First-principles data

orthorhombic Sc2Mo3Si4 (#62) was studied in PET-MAD corrected by r2SCAN, by thermodynamic integration, where its heat of fusion by a potential corrected by DFT equals 468.0 kJ/mol, its ΔV_fus/V (interatomic potential with DFT correction) equals 10.0 % and its temperature of fusion (T_fus) equals 2360 K.
scheelite-type DyNbO4 was studied in PET-OMat corrected by r2SCAN, by thermodynamic integration, where its heat of fusion by a potential corrected by DFT equals 134.4 kJ/mol, its ΔV_fus/V (interatomic potential with DFT correction) equals 11.5 % and its temperature of fusion (T_fus) equals 2158 K. In the lab, DyNbO4 (C2/c) shows a melting point of 1949 °C (approximate).
cubic perovskite RbMgF3 was studied in PET-MAD corrected by r2SCAN, by thermodynamic integration, where its heat of fusion by a potential corrected by DFT equals 77.5 kJ/mol, its ΔV_fus/V (interatomic potential with DFT correction) equals 38.9 % and its temperature of fusion (T_fus) equals 1114 K. In the lab, RbMgF3 (P63/mmc) shows a melting point of 912 °C.